DFT results

Ga(NH3)F3 [Aem2] | GW (G0W0@r²SCAN) | theoretical Eg^dir: 10.01 eV | quasiparticle residue at the top of the valence band: 0.82 | QP renormalization factor Z_CBM: 0.88 | theoretical energy gap including spin-orbit interaction: 9.92 eV | theoretical direct gap Eg,dir with spin-orbit coupling included: 10.01 eV
CsGdZnTe3 [Cmcm] | hybrid DFT (HSE06) | theoretical Eg^dir: 2.08 eV [lab value: band gap 2.12 eV (orthorhombic, approximate)]